Computed values

chalcopyrite GeP2Zn / a learned potential, quasi-harmonic to first order, at constant pressure, without any electrons' part, on a structure that the potential relaxed and DFT didn't / C_p at room temperature (MLIP): 87.2 J/(mol K) [measured: heat capacity 92.8 J/(mol K) (single crystal)]
HgPPt5 (P4/mmm, #123) / a learned potential, quasi-harmonic to first order, at constant pressure, on a structure that the potential relaxed and DFT didn't / C_p at room temperature (MLIP): 170.8 J/(mol K)